Simulation summary

Cs2MgSiTe4 (I-42m) by rMS-RPBEl => volume of the conventional unit cell 681.8 Å³, number of atoms in the cell 16
As1 Ga6 P4 Sb1 (#1) by r²SCAN => volume of the conventional unit cell 264.8 Å³, number of formula units Z 1
BaPdSi (P213) by MACE-MPA-0 (machine-learned potential) => volume of the conventional unit cell 308.3 Å³, number of atoms in the cell 12
Fe1 La1 O4 (#141) by r2SCAN+U => volume of the conventional unit cell 360.7 Å³, number of atoms in the cell 24, volume per atom 15.03 Å³
B1 Hf1 Pt6 Zr1 (#99) by PBE => volume of the conventional unit cell 142.4 Å³, number of formula units Z 1
Cs1 In1 O8 W2 (#164) by PET-MAD-S 1.6 (machine-learned potential) => volume of the conventional unit cell (12 atoms) 245.0 Å³
Cs3RbTl2In2Te4 (Pm) by LDA => volume of the conventional unit cell 488.4 Å³, number of formula units Z 1, volume per atom 40.70 Å³
Ir1 Pb1 Zr1 (#189) by HSE06 => volume of the conventional unit cell (9 atoms) 178.2 Å³, volume per atom 19.80 Å³
IrNiIn4 (P4/mmm) by PBEsol => volume of the conventional unit cell 121.2 Å³, number of atoms in the cell 6
LaTh2Se4 (Cmmm) by r²SCAN => volume of the conventional unit cell 414.1 Å³, number of atoms in the cell 14
Cr1 Fe2 O6 V1 (#146) by r2SCAN+U => volume of the conventional unit cell (hexagonal axes, 30 atoms) 301.8 Å³, volume per atom 10.06 Å³
Nb3 Ta1 (#123) by r²SCAN => volume of the conventional unit cell 72.10 Å³, number of formula units Z 1